Compound & Symmetry & System & observed & Method & Calculated VBM–CBM gap [eV] \\
\hline
KLiCdSe$_{2}$ & No. 156 & - & - & hybrid DFT (HSE06) & 2.1 \\
Ge4SeS3 & P-1 & - & - & evGW0 & 1.9 \\
calcium phosphide & No. 206 & - & - & hybrid DFT (HSE06) & 2.6 \\
YAlHfN$_{2}$ & No. 12 & - & - & optB88-vdW & 0.0 \\
Cs$_{2}$HgCd$_{2}$Te$_{3}$S & No. 5 & - & - & hybrid DFT (HSE06) & 2.2 \\
CdSiN$_{2}$ & No. 122 & - & - & WC & 1.7 \\
Ti2TaSi2 & P4/mbm & - & - & PBEsol+DMFT & 0.0 \\
KLu(SO4)2 & R-3 & - & - & hybrid DFT (HSE06) & 7.8 \\
K2NaH2F & Cm & - & - & GW (G0W0@r2SCAN) & 6.2 \\
lutetium(III) oxide & No. 167 & - & Lu2O3 (cubic, Ia-3): band gap 5.8 eV & DFT-PBEsol & 3.9 \\
Cu3Au-type Pt$_{3}$In & - & biaxially strained by +1.6% in the (111) plane, cell otherwise fixed & unstrained Pt3In (Cu3Au type, Pm-3m): band gap 0 eV (a metal, no gap) & hybrid DFT (HSE06) & 0.0 \\
Hg3SnTe2F6 & P-3m1 & - & - & hybrid DFT (HSE06) & 3.3 \\
InGa$_{5}$AlP$_{7}$ & No. 160 & constrained to the InGa$_{5}$AlAs$_{7}$ lattice & - & rev-vdW-DF2 & 0.5 \\
ZnN$_{6}$ & No. 14 & ε$_{biax}$ = +1% in the (100) plane & - & HSE06+D3(BJ) & 4.9 \\
Bi6O8S & R-3 & - & - & LDA (VWN) & 1.9 \\
SrNiF$_{5}$ & No. 19 & - & - & hybrid DFT (HSE06) & 3.1 \\
Sr$_{2}$CrTaO$_{6}$ & No. 127 & in the ferromagnetic phase & - & hybrid DFT (HSE06) & 2.0 \\
Na$_{8}$Cu$_{5}$O$_{10}$ & No. 8 & - & - & DFT (r2SCAN) & 0.3 \\
La$_{3}$Au$_{3}$Sb$_{2}$AsH$_{3}$ & No. 146 & - & - & hybrid DFT (HSE06) & 0.6 \\
RbNiO2 & I-42d & - & - & r2SCAN+U & 1.8 \\
Au$_{3}$SF$_{2}$ & No. 71 & uniaxially strained by +2.4% along [100], zero transverse strain & - & HSE06+D3(BJ) & 0.0 \\
Mg$_{2}$ZnSeS$_{2}$ & No. 36 & - & - & GW (G0W0@r2SCAN) & 4.6 \\
VPt2S3Se3 & Cm & - & - & HSE06+D3(BJ) & 0.7 \\
Mg$_{2}$FeO$_{4}$ & No. 65 & - & - & r2SCAN+U & 1.8 \\
In$_{6}$PSb$_{5}$ & No. 21 & - & - & GAM & 0.0 \\
NbIrBa2O6 & Fm-3m & - & - & hybrid DFT (HSE06) & 3.0 \\
beta-calcium metasilicate & No. 2 & - & - & hybrid DFT (HSE06) & 6.7 \\
bismuth telluride bromide & No. 186 & - & BiTeBr (P3m1): band gap 0.54 eV & hybrid DFT (HSE06) & 1.7 \\
TlAgRuF6 & C2 & - & - & hybrid DFT (HSE06) & 2.5 \\
chalcopyrite zinc germanium arsenide & - & - & band gap 1.15 eV (chalcopyrite, at Γ) & PBE0 & 1.6 \\
CaRh$_{2}$Bi$_{2}$ & No. 11 & - & - & DFT (r2SCAN) & 0.0 \\
Ag12In3Sn & P4/mmm & - & - & HSEsol & 0.0 \\